First-principles data

Calculations on CaCdK2Sb2 in P-4m2, #115 with r2SCAN+rVV10+SOC yield a unit cell volume of 203.9 Å³, a number of atoms in the cell of 6 and a volume per atom of 33.99 Å³. With PET-MAD-S 1.6 (machine-learned potential), we obtain for NbSiAs in P4/nmm a unit-cell volume of 97.49 Å³, a number of atoms in the cell of 6 and a volume per atom of 16.25 Å³. With r2SCAN meta-GGA, we obtain for coloradoite (HgTe) a unit-cell volume of 284.6 Å³ and a number of atoms in the cell of 8. With HSE06+D3(BJ), we obtain for Br3Y in R-3, #148 a unit cell volume (hexagonal axes, 24 atoms) of 792.5 Å³. With MACE-MPA-0 (machine-learned potential), we obtain for NbW3CN3 in Amm2 a unit cell volume (16 atoms) of 163.6 Å³ and a volume per atom of 10.23 Å³. Calculations on Ca2CdF2Se2 in P-4m2, #115 with DFT (PBEsol) yield a unit cell volume (Z = 1) of 136.3 Å³. With r2SCAN+U, we obtain for Cu2LiO4Y in I4/mmm, #139 a volume of the unit cell (16 atoms) of 172.0 Å³. Calculations on AlGa4P5 in R3m, #160 with PET-MAD-S 1.6+D3(BJ) (machine-learned potential) yield a cell volume V (hexagonal axes) of 599.7 Å³, a number of formula units Z of 3 and a volume per atom of 19.99 Å³. Calculations on Sc2MoAl3 in R-3m with r2SCAN meta-GGA yield a unit cell volume (hexagonal axes, Z = 3) of 324.7 Å³. Calculations on AlAsGa2SSe2 in Cm, #8 with r2SCAN meta-GGA yield a volume of the conventional unit cell of 336.7 Å³ and a number of atoms in the cell of 14. Calculations on Hf8Pd in I4/mmm, #139 with r2SCAN meta-GGA yield a conventional cell volume (18 atoms) of 383.1 Å³. With HSE06 hybrid DFT, we obtain for CoRhV2 in P4/mmm, #123 a volume of the conventional unit cell (4 atoms) of 48.94 Å³ and a volume per atom of 12.24 Å³. With r2SCAN meta-GGA, we obtain for HgIr2KPb5 in I4/mcm, #140 a cell volume V (36 atoms) of 1044 Å³. With r2SCAN meta-GGA, we obtain for B2CoNb in Pnma, #62 a unit-cell volume of 152.2 Å³ and a number of atoms in the cell of 16. With SevenNet-l3i5 (machine-learned potential), we obtain for C6Ti5W in C2/m, #12 a unit cell volume (Z = 2) of 246.5 Å³. Calculations on AcCoAsO6 in C2 with r2SCAN+U yield a unit cell volume of 226.6 Å³ and a number of atoms in the cell of 18.